| Compound | Space group | System | Functional | Remark | Result |
|---|---|---|---|---|---|
| orthorhombic Ge2ON2 | Cmc21, #36 | holes in the valence band | HSE06 + spin-orbit coupling | - | thermopower S with 1e+18 carriers/cm³ at 900 K 811 μV K⁻¹; thermopower S with 1e+19 carriers/cm³ at 900 K 613 μV K⁻¹; thermopower S with 1e+20 carriers/cm³ at 900 K 416 μV K⁻¹; thermopower S with 1e+21 carriers/cm³ at 900 K 225 μV K⁻¹ |
| cubic TbCu4In | F-43m, #216 | holes in the valence band | hybrid DFT (HSE06) | - | thermopower S with 1e+18 carriers/cm³ at 900 K 25 μV K⁻¹; thermopower S with 1e+19 carriers/cm³ at 900 K 30 μV K⁻¹; thermopower S with 1e+20 carriers/cm³ at 900 K 82 μV K⁻¹; thermopower S with 1e+21 carriers/cm³ at 900 K 168 μV K⁻¹ |
| orthorhombic CdBeS2 | Pmc21, #26 | holes in the valence band | HSE06 + spin-orbit coupling | - | thermopower S with 1e+18 carriers/cm³ at 900 K 659 μV K⁻¹; thermopower S with 1e+19 carriers/cm³ at 900 K 462 μV K⁻¹; thermopower S with 1e+20 carriers/cm³ at 900 K 270 μV K⁻¹; thermopower S with 1e+21 carriers/cm³ at 900 K 124 μV K⁻¹ |
| trigonal Ag2ScInO4 | P-3m1, #164 | holes in the valence band | r2SCAN + spin-orbit coupling | The undoped crystal's own electrons and holes change the coefficient by 10 μV/K or more up to 10¹⁸ per cm³ at 900 K, and the second set's often at heavier doping and lower temperature too. Those values hang on the gap, and on giving electrons and holes the same relaxation time. r2SCAN usually makes a gap too narrow. HSE06 gives these bands a gap of 2.16 eV | thermopower S with 1e+18 carriers/cm³ at 900 K 780 μV K⁻¹; thermopower S with 1e+19 carriers/cm³ at 900 K 629 μV K⁻¹; thermopower S with 1e+20 carriers/cm³ at 900 K 431 μV K⁻¹; thermopower S with 1e+21 carriers/cm³ at 900 K 236 μV K⁻¹ |
| monetite (calcium hydrogen phosphate) | P1, #1 | n-type carriers | HSE06 + spin-orbit coupling | - | thermopower S with 1e+18 carriers/cm³ at 900 K -552 μV K⁻¹; thermopower S with 1e+19 carriers/cm³ at 900 K -355 μV K⁻¹; thermopower S with 1e+20 carriers/cm³ at 900 K -170 μV K⁻¹ |
| orthorhombic Sr2Nb2O7 (strontium pyroniobate) | Cmcm, #63 | holes in the valence band | r2SCAN + spin-orbit coupling | - | thermopower S with 1e+18 carriers/cm³ at 900 K 814 μV K⁻¹; thermopower S with 1e+19 carriers/cm³ at 900 K 615 μV K⁻¹; thermopower S with 1e+20 carriers/cm³ at 900 K 417 μV K⁻¹; thermopower S with 1e+21 carriers/cm³ at 900 K 220 μV K⁻¹ |
| monoclinic Sn2S3 (tin sesquisulfide) | P21/m, #11 | n-type carriers | r2SCAN + spin-orbit coupling | The undoped crystal's own electrons and holes change the coefficient by 10 μV/K or more up to 10¹⁸ per cm³ at 600 K and up to 10¹⁹ at 900 K, and the second set's often at heavier doping and lower temperature too. Those values hang on the gap, and on giving electrons and holes the same relaxation time. r2SCAN usually makes a gap too narrow. HSE06 gives these bands a gap of 0.95 eV | thermopower S with 1e+18 carriers/cm³ at 900 K -131 μV K⁻¹; thermopower S with 1e+19 carriers/cm³ at 900 K -366 μV K⁻¹; thermopower S with 1e+20 carriers/cm³ at 900 K -287 μV K⁻¹; thermopower S with 1e+21 carriers/cm³ at 900 K -126 μV K⁻¹ |
| La3BiO4Se3 | Amm2 | holes | HSE06 + spin-orbit coupling | - | thermopower S with 1e+18 carriers/cm³ at 900 K 756 μV K⁻¹; thermopower S with 1e+19 carriers/cm³ at 900 K 558 μV K⁻¹; thermopower S with 1e+20 carriers/cm³ at 900 K 359 μV K⁻¹; thermopower S with 1e+21 carriers/cm³ at 900 K 156 μV K⁻¹ |
| triclinic ordered Sb2Se0.75S2.25 | P-1, #2 | holes in the valence band | hybrid DFT (HSE06) | - | thermopower S with 1e+18 carriers/cm³ at 900 K 725 μV K⁻¹; thermopower S with 1e+19 carriers/cm³ at 900 K 527 μV K⁻¹; thermopower S with 1e+20 carriers/cm³ at 900 K 330 μV K⁻¹; thermopower S with 1e+21 carriers/cm³ at 900 K 144 μV K⁻¹ |
| orthorhombic Rb2Pt3S4 | Fmmm, #69 | n-type carriers | r2SCAN + spin-orbit coupling | - | thermopower S with 1e+18 carriers/cm³ at 900 K -745 μV K⁻¹; thermopower S with 1e+19 carriers/cm³ at 900 K -548 μV K⁻¹; thermopower S with 1e+20 carriers/cm³ at 900 K -350 μV K⁻¹; thermopower S with 1e+21 carriers/cm³ at 900 K -156 μV K⁻¹ |
| CdZn4Se4S | Imm2 | electrons | r2SCAN + spin-orbit coupling | - | thermopower S with 1e+18 carriers/cm³ at 900 K -384 μV K⁻¹; thermopower S with 1e+19 carriers/cm³ at 900 K -197 μV K⁻¹; thermopower S with 1e+20 carriers/cm³ at 900 K -68 μV K⁻¹ |
| orthorhombic KCuO2 (potassium cuprate(III)) | Cmcm, #63 | n-type carriers | HSE06 + spin-orbit coupling | - | thermopower S with 1e+18 carriers/cm³ at 900 K -810 μV K⁻¹; thermopower S with 1e+19 carriers/cm³ at 900 K -612 μV K⁻¹; thermopower S with 1e+20 carriers/cm³ at 900 K -414 μV K⁻¹; thermopower S with 1e+21 carriers/cm³ at 900 K -223 μV K⁻¹ |
| orthorhombic cesium dihydrogen arsenate | - | holes in the valence band | r2SCAN + spin-orbit coupling | The holes are so heavy that they may hop rather than move in bands, which the calculation assumes | thermopower S with 1e+18 carriers/cm³ at 900 K 850 μV K⁻¹; thermopower S with 1e+19 carriers/cm³ at 900 K 652 μV K⁻¹; thermopower S with 1e+20 carriers/cm³ at 900 K 453 μV K⁻¹; thermopower S with 1e+21 carriers/cm³ at 900 K 254 μV K⁻¹ |
| tetragonal ScZrTaO6 | P42nm, #102 | holes in the valence band | r2SCAN + spin-orbit coupling | - | thermopower S with 1e+18 carriers/cm³ at 900 K 723 μV K⁻¹; thermopower S with 1e+19 carriers/cm³ at 900 K 525 μV K⁻¹; thermopower S with 1e+20 carriers/cm³ at 900 K 328 μV K⁻¹; thermopower S with 1e+21 carriers/cm³ at 900 K 148 μV K⁻¹ |
| BiMg2AlO6 | R3 | holes | HSE06 + spin-orbit coupling | - | thermopower S with 1e+18 carriers/cm³ at 900 K 881 μV K⁻¹; thermopower S with 1e+19 carriers/cm³ at 900 K 683 μV K⁻¹; thermopower S with 1e+20 carriers/cm³ at 900 K 484 μV K⁻¹; thermopower S with 1e+21 carriers/cm³ at 900 K 287 μV K⁻¹ |
| rhombohedral Bi6GeSe10 | R-3m, #166 | holes in the valence band | r2SCAN + spin-orbit coupling | The undoped crystal's own electrons and holes change the coefficient by 10 μV/K or more up to 10¹⁸ per cm³ at 300 K, up to 10¹⁹ at 600 K and up to 10²⁰ at 900 K, and the second set's often at heavier doping and lower temperature too. Those values, of which some even have their sign reversed, hang on the gap, and on giving electrons and holes the same relaxation time. r2SCAN usually makes a gap too narrow. HSE06 gives these bands a gap of 0.18 eV | thermopower S with 1e+20 carriers/cm³ at 900 K 204 μV K⁻¹; thermopower S with 1e+21 carriers/cm³ at 900 K 124 μV K⁻¹ |